{"compound": "BaZrO3(110) on a tetragonal PbTiO3(100) substrate", "method": "r2SCAN+rVV10 with HSE06 band edges", "valence band offset (BaZrO3 relative to PbTiO3) [eV]": -0.684, "conduction band offset (BaZrO3 relative to PbTiO3) [eV]": 1.14}
{"compound": "Ca2LaSbN", "space_group": "P4/mmm", "method": "DFT-r2SCAN", "5p-projected electron count per Sb site in the occupied bands": 4.3, "centroid of the occupied Sb 5p PDOS (EF = 0) [eV]": -3.34, "2p-projected electron count per N site in the occupied bands": 4.5, "centroid of the occupied N 2p PDOS (EF = 0) [eV]": -3.49}